DFT results

At the HSE06 level, Na3As-type K₃As shows a total magnetic moment of 0.00 μB/formula unit.
According to r2SCAN, La2Pd6Si (space group Immm) has a total magnetic moment of 0.00 μB/formula unit.
At the HSE06 level, SrAl2S4 (space group I-4) shows a total magnetic moment of 0.00 μB/formula unit.
At the PBE level, LaCuZnAs2 (space group P3m1) shows a total magnetic moment of 0.00 μB/formula unit.
At the r2SCAN+rVV10 level, Zn₅CN₂ (space group P3, no. 143) shows a total magnetic moment of 0.00 μB/formula unit.
According to r2SCAN, Sr₂CdSi₂O₇ (space group P4̄2₁m, no. 113) has a total magnetic moment of 0.00 μB/formula unit.
At the r2SCAN level, potassium tantalum tungsten oxide (K₂Ta₃WO₁₂) (space group R3̄m, no. 166) shows a total magnetic moment of 1.00 μB/formula unit.
At the rMS-RPBEl level, calcium iron silicide (CaFe₂Si₂) (space group I4/mmm, no. 139) (remark: other calculations of this phase find no net moment) shows a total magnetic moment of 3.50 μB/formula unit.
According to r2SCAN, the Li-Sn compound LiSn (space group P4/mmm, no. 123) has a total magnetic moment of 0.00 μB/formula unit.
At the r2SCAN level, Ge2TaSe4 (space group P3m1) (remark: the magnetic order is undecided) shows a total magnetic moment of 0.76 μB/formula unit.
At the PBEsol level, the Fe-Co-Al compound Fe₄CoAl₅ (space group P4/mmm, no. 123) (remark: other calculations of this phase find no net moment) shows a total magnetic moment of 2.57 μB/formula unit.
At the r2SCAN+U level, RbV3O6 (space group P21/c) (remark: the magnetic order is undecided) shows a total magnetic moment of 4.0 μB/formula unit.